Computed values

## MnNiSb₆ (space group C2/m)
r²SCAN results
resistivity times mean free path along worst axis: 27.6 ×10⁻¹⁶ Ω m²

## Cu2MgGeTe4 (space group I-42m), electrons
r²SCAN with spin–orbit coupling results
remark: The undoped crystal's own electrons and holes change the coefficient by 10 μV/K or more up to 10¹⁸ per cm³ at 300 K, up to 10¹⁹ at 600 K and up to 10²⁰ at 900 K, and the second set's often at heavier doping and lower temperature too. Those values hang on the gap, and on giving electrons and holes the same relaxation time. r2SCAN usually makes a gap too narrow. HSE06 gives these bands a gap of 0.71 eV
Seebeck coefficient at 900 K (doping 1e+18 per cm³): 0 μV/K
Seebeck coefficient at 900 K (doping 1e+19 per cm³): -60 μV/K
Seebeck coefficient at 900 K (doping 1e+20 per cm³): -192 μV/K
Seebeck coefficient at 900 K (doping 1e+21 per cm³): -90 μV/K